DFT results

Compound & Symmetry & Case & Method & Calculated energy gap [eV] \\
\hline
Sr$_3$Cr$_2$O$_7$ & I4/mmm & - & r²SCAN+U & 0.70 \\
SbTeBr & P3m1 & atomically thin sheet, 2L & LAK & 0.67 \\
Mg4Pd2GeSi & P-6m2 & - & DFT-r2SCAN & 0.00 \\
Ba$_3$Sb$_2$(PO$_4$)$_4$ & C2/c & - & DFT-HSE06 & 5.47 \\
Sr$_2$TaZrO$_6$ & R$\bar{3}$ & - & DFT-HSE06 & 0.00 \\
(110)-oriented Ta$_2$VFe surface & Fm$\bar{3}$m & slab thickness = 4.3 Å & HISS & 0.00 \\
C$_{48}$H$_{20}$Cl$_4$ & P$\bar{1}$ & - & DD-r²SCANH & 3.39 \\
Y$_4$BiAs$_2$ & Cmcm & - & r²SCAN+rVV10 & 0.00 \\
cesium difluorophosphate & Pnma & - & DFT-HSE06 & 7.25 \\
TiTa$_2$Nb$_2$ & C2/m & - & DFT-PBEsol & 0.00 \\
TiNb$_2$Pt$_4$Al & R$\bar{3}$m & - & PBEsol+DMFT & 0.00 \\
Zr$_5$BSn$_3$ & P6$_3$/mcm & - & BEEF-vdW & 0.00 \\
Hf$_3$SnO$_8$ & Cmmm & - & DD-r²SCANH & 4.42 \\
RaTl$_2$Po$_2$ & R$\bar{3}$m & - & HSE06+D3 & 1.09 \\
Sn$_3$S$_2$Se$_4$ & P3m1 & -1% axial strain in the [0001] direction & r²SCAN-L & 0.90 \\
ordered Hf$_{0.25}$Zr$_{0.75}$I$_2$ & R3m & - & DD-PBE0 & 0.89 \\